Calculated properties

Compound, Space group, System, Theory, Remark, Result
Sr2Zn15Ga2, "R-3m, No. 166", -, DFT-r2SCAN, -, stiffness coefficient c11 140 GPa; stiffness coefficient c12 42.9 GPa; stiffness coefficient c13 33.1 GPa; stiffness coefficient c33 161 GPa; stiffness coefficient c44 53.4 GPa; stiffness coefficient c14 -1.0 GPa
CdFeI4, "I-4, No. 82", -, r2SCAN+U+rVV10, -, conduction-band density-of-states effective mass 6.1 m₀; effective density of states for electrons at T = 300 K 3.8e+20 cm^-3; energy offset of the next same-spin conduction band 0.12 eV; hole effective mass 2.6 m₀; mdh* 5.0 m₀; effective density of states at the valence band edge at 300 K 2.8e+20 cm^-3
RuCo, "R-3m, No. 166", "point defect Ag_Ru (next to 6 Co and 6 Ru), 6.25% Ag doping", r2SCAN+rVV10, -, density of states within about 0.4 eV of the Fermi energy 1.012 states/eV per atom; spin polarization near the Fermi level -22.41 %; net spin magnetisation per cell 40.07 Bohr magnetons; maximum atom-resolved spin moment 2.064 Bohr magnetons
ScAlCO, "P6_3mc, No. 186", -, DFT-r2SCAN, -, mean longitudinal optical phonon energy 82 meV
cadmium germanium nitride (CdGeN2), "I-42d, No. 122", holes, r2SCAN + spin-orbit coupling, "The undoped crystal's own electrons and holes change the coefficient by 10 μV/K or more up to 10¹⁸ per cm³ at 900 K, and the second set's often at heavier doping and lower temperature too. Those values hang on the gap, and on giving electrons and holes the same relaxation time. r2SCAN usually makes a gap too narrow. HSE06 gives these bands a gap of 2.03 eV", absolute Seebeck coefficient S(T = 900 K) at doping level N = 1e+18 cm⁻³ 806 μV K⁻¹; absolute Seebeck coefficient S(T = 900 K) at doping level N = 1e+19 cm⁻³ 644 μV K⁻¹; absolute Seebeck coefficient S(T = 900 K) at doping level N = 1e+20 cm⁻³ 446 μV K⁻¹; absolute Seebeck coefficient S(T = 900 K) at doping level N = 1e+21 cm⁻³ 250 μV K⁻¹
Pa-3 PtAs2(110) on I4/mmm Bi2O2Se(103), -, -, r2SCAN+rVV10, -, ideal work of separation 0.739 J m⁻²; shortest distance across the interface 2.33 angstrom; dipole-induced potential shift at the interface 0.347 eV
HfNb4C3, "P6_3/mmc, No. 194", "point defect Zr_Hf, 25% Zr doping", DFT-r2SCAN, -, unit-cell parameter a 3.152 angstrom; unit cell dimension c 25.59 angstrom; ⟨d⟩ from the doped site to its 12 NNs 3.169 angstrom; volume change per atom 0.192 %
CaYCuTe2S, "Cmcm, No. 63", -, DFT-r2SCAN, without LO-TO splitting, highest phonon wavenumber at q = 0 (without LO–TO splitting) 267 1/cm
C3S8, "P-1, No. 2", under 1.5 GPa, HISS, -, calculated energy gap 2.35 eV
SrThV2O8, I-4m2, -, DFT-r2SCAN, -, stiffness coefficient c11 209 GPa; stiffness coefficient c12 39.1 GPa; stiffness coefficient c13 72.8 GPa; stiffness coefficient c33 314 GPa; stiffness coefficient c44 36.7 GPa; stiffness coefficient c66 7.7 GPa
Ti2Ni3Pt4, "C2/m, No. 12", -, DFT-r2SCAN, -, density of states at the Fermi level 0.75 per eV per atom
CoNbTe2, P21/c, -, r2SCAN+rVV10, -, average Co Bader charge -0.18 e; average Nb Bader charge 1.12 e; average Te Bader charge -0.47 e
Cs3RbTe2O8, "P-3m1, No. 164", -, DFT-r2SCAN, -, E_above_hull 0.0 meV atom⁻¹; cohesive energy 3.68 eV per atom; theoretical density 4.44 g/cc; ΔHf (incl. SOC) -1.522 eV per atom
monoclinic hafnium oxide, "P2_1/c, No. 14", (N_O–Sn_Hf) defect complex, DFT-r2SCAN, -, (+4/+2) thermodynamic transition level above the valence band edge 0.34 eV; (+2/+1) thermodynamic transition level above the valence band edge 0.97 eV; (+1/-1) thermodynamic transition level above the valence band edge 0.91 eV
ZrPt2S3Se3, "P3m1, No. 156", -, HSE06+D3, -, unit-cell parameter a 3.642 angstrom; unit cell dimension c 16.77 angstrom; theoretical density 7.019 g/cc; average nearest-neighbor distance 2.481 angstrom
Ta2Nb7, "C2/m, No. 12", under 2 GPa, HSE12s, -, calculated energy gap 0.00 eV
NaFe2(HPO4)(PO4), "P-1, No. 2", temp. 300 K, r2SCAN+U, -, lattice thermal conductivity (kL) 1.2 W/m-K; isotope-pure lattice thermal conductivity (LTC) 1.2 W/m-K; phonon thermal conductivity for a grain size of 100 nm 1.1 W/m-K; phononic thermal diffusivity 0.59 mm²/s; isochoric volumetric heat capacity 2.06 MJ/(m³ K); heat-capacity-weighted mean anharmonic linewidth relative to frequency (%) 5.7
amorphous Al0.25Hf0.125O0.625, -, "point defect As_Al, site-averaged", DFT-HSE06, this method failed its lab check; a learned potential made the glass, effective electron–electron correlation energy U (charge state +1) -1.14 eV; effective electron–electron correlation energy U (charge state 0) 2.64 eV
HfTaWMo, "Pmmm, No. 47", -, DFT-PBEsol, -, VRH Poisson's ratio 0.376; longitudinal wave velocity of the polycrystalline aggregate 4.329 km s⁻¹; transverse sound velocity vt of the polycrystalline aggregate 1.931 km s⁻¹; Debye temperature (elastic) 252.1 K
YZnAsO, "P4/nmm, No. 129", -, r2SCAN + spin-orbit coupling, -, undoped Seebeck coefficient at 900 K in the density-of-states scattering model 493 μV K⁻¹
Al2AmSi2O8, "P-3c1, No. 165", -, DFT-r2SCAN, -, conduction-band density-of-states effective mass 0.28 m₀; effective density of states for electrons at T = 300 K 3.7e+18 cm^-3; energy offset of the next same-spin conduction band 0.56 eV; energy distance to the bottom of the conduction band of opposite spin 0.26 eV; mdh* 33 m₀; effective density of states at the valence band edge at 300 K 4.7e+21 cm^-3
In2TeS4, "I4/m, No. 87", -, G0W0 with spin-orbit coupling, -, calculated energy gap 2.66 eV
RhGa6, "C2/c, No. 15", -, DFT-r2SCAN, -, Rh 4d projected DOS at the Fermi level (states/eV per Rh atom) 0.41; Ga 4s projected DOS at the Fermi level (states/eV per Ga atom) 0.084; Ga 4p projected DOS at the Fermi level (states/eV per Ga atom) 0.20
ZnPdF6, "R-3, No. 148", conduction-band electrons, HSE06 + spin-orbit coupling, -, maximum PF/τ at 300 K 21 ×10¹⁰ W/(m K² s); maximum PF/τ at 600 K 35 ×10¹⁰ W/(m K² s); maximum PF/τ at 900 K 39 ×10¹⁰ W/(m K² s)
C7H4BrN, "P2_1/c, No. 14", -, r2SCAN+rVV10, -, mean Bader atomic volume of carbon 10.7 Å^3; mean Bader atomic volume of hydrogen 6.3 Å^3; mean Bader atomic volume of nitrogen 23.3 Å^3; mean Bader atomic volume of bromine 33.4 Å^3
C5H5Cs, Pnma, electrons, r2SCAN + spin-orbit coupling, -, absolute Seebeck coefficient S(T = 300 K) at doping level N = 1e+18 cm⁻³ -567 μV K⁻¹; absolute Seebeck coefficient S(T = 300 K) at doping level N = 1e+19 cm⁻³ -370 μV K⁻¹; absolute Seebeck coefficient S(T = 300 K) at doping level N = 1e+20 cm⁻³ -186 μV K⁻¹; absolute Seebeck coefficient S(T = 300 K) at doping level N = 1e+21 cm⁻³ -63 μV K⁻¹
MnPt2, I41/amd, -, DFT-r2SCAN, -, net magnetization 0.00 μB per atom
Al3CrO6, "Pc, No. 7", temp. 600 K, r2SCAN+U, -, median free path of the heat carriers 30 nm; thermal-conductivity-weighted median phonon group velocity 5.6 km s⁻¹; median relaxation time τ of the heat carriers 3.9 ps
CaAgBi, "P6_3mc, No. 186", -, r2SCAN+rVV10, -, F_vib(50 K) 18 meV atom⁻¹; F_vib(100 K) 11 meV atom⁻¹; F_vib(200 K) -19 meV atom⁻¹; F_vib(298 K) -60 meV atom⁻¹; F_vib(600 K) -230 meV atom⁻¹; F_vib(1000 K) -516 meV atom⁻¹
Hf4Zn3Ga, "Pmm2, No. 25", -, DFT-r2SCAN, -, calculated SOC-corrected band gap 0.00 eV
KYb(BH4)4, "C2/c, No. 15", -, DFT-r2SCAN, -, heat of formation -0.31 eV per atom
CaLaCuSe2S, Cmcm, "(130) surface, ending in Cu over CaS, from the bulk band edges", DFT-r2SCAN, -, VBM depth below vacuum 4.39 eV